DFT results

| crystal | symmetry | system | method | remark | result |
|---|---|---|---|---|---|
| BaCo4Sb2O12 | I4/m | - | r2SCAN+U | - | m_e* (DOS) 6.0 m_e; effective density of states in the conduction band at room temperature 3.6e+20 cm^-3; energy of the next conduction band above the lowest one 0.00 eV; hole mass 13 m_e; m*_DOS,h 16 m_e; effective density of states at the valence band edge at room temperature 1.6e+21 cm^-3 |
| amorphous SiO2/largely crystalline HfO2 with an oxide layer of 50% Dy and 50% Li | - | - | r2SCAN with HSE06's opening | a learned potential made the glass; 4f levels left out | theoretical E_g(slab) 4.966 eV |
| Cu0.25Ag0.75GaS2 | I-42d | random alloy | r²SCAN | - | mixing enthalpy 10.6 meV atom⁻¹; interaction parameter Ω 0.226 eV per shared site; density ρ 4.61 g/cm^3; volume expansion relative to Vegard's rule -0.1 % |
| Y2ZnS4 (yttrium zinc sulfide) | Pnma | gap: HSE06, wavelength: 365, pitch: 164, height: 292 | an index that was given by hand | with an index that was given by hand | metalens zone efficiency at 365 nm 73.2 %; index of refraction of the film at 365 nm 2.80; optical constant k of the film at 365 nm 0.03 |
| Ta-Mo-W compound Ta3MoW4 | Cmmm | - | r²SCAN | - | density of states within about 0.2 eV of the Fermi energy 0.503 states/eV per atom |
| C12H16Cl4N2O6Pd | P-1 | - | r2SCAN+rVV10 | - | E_f -0.53 eV per atom |
| Mo2GaC (molybdenum gallium carbide) | R3m | - | r²SCAN | - | second-order elastic constant C11 345 GPa; second-order elastic constant C12 106 GPa; second-order elastic constant C13 162 GPa; second-order elastic constant C33 349 GPa; second-order elastic constant C44 143 GPa; second-order elastic constant C14 -14.2 GPa |
| CaScIn2 | P4/mmm | - | r²SCAN | - | C_abs/V of a small sphere in water (400–700 nm) 16 μm²/μm³; C_abs/V of a small sphere in water (700–1350 nm) 5.4 μm²/μm³ |
| Zr3C | P6322 | - | SevenNet-0 (machine-learned potential) | - | E_f -0.49 eV per atom |
| P63/mmc WSe2(0001) on I41/a BaAu2O4(110) | - | - | r2SCAN+rVV10 with HSE06 band edges | - | valence-band offset (WSe2 minus BaAu2O4) 0.406 eV; conduction-band offset (WSe2 minus BaAu2O4) -1.18 eV |
| Y-Sc-Mg-Pd compound YScMg2Pd4 | R-3m | - | r²SCAN | - | DOS(E_F) 0.51 per eV per atom |
| Zn3WN4 | I-42m | - | r²SCAN | - | volume per atom 12.2 Å3/atom |
| BaV(PO4)2 | C2/m | - | r2SCAN+U | - | abs(C_Q) for V 7.60 MHz; highest V NQR frequency 1.45 MHz; electric field gradient (EFG) V_zz at phosphorus nuclei -2.60 ×10²¹ V/m²; P-site field-gradient asymmetry parameter 0.72 |
| WHfS2Te2 | P-3m1 | -1% biaxial strain in the (0001) plane | r2SCAN+D3(BJ) | - | density of states within about 0.4 eV of the Fermi energy 0.425 states/eV per atom; mean in-plane normal stress in the tension-positive convention -2.012 GPa |
| PbBi3Fe3TiO12 | P1 | neutral Pb-on-Bi antisite (site 2 of 3), 40-atom cell, from the pure elements | r²SCAN | not the ground state | E_form 0.64 eV |
| AgZnGaS3 (silver zinc gallium sulfide) | C2221 | - | r²SCAN | - | incompressibility 73 GPa |